{"compound": "Pd2Ni", "space_group": "I4/mmm", "method": "DFT (r2SCAN)", "net magnetic moment per formula unit [μB]": 1.63}
{"compound": "RuZn5", "space_group": "P-62m", "method": "DFT (r2SCAN)", "net magnetic moment per formula unit [μB]": 0.00}
{"compound": "RhCd8In15Ge8As32", "space_group": "P1", "method": "r2SCAN+rVV10", "net magnetic moment per formula unit [μB]": 0.00}
{"compound": "PtAg4", "space_group": "I4/m", "method": "DFT (r2SCAN)", "net magnetic moment per formula unit [μB]": 0.00}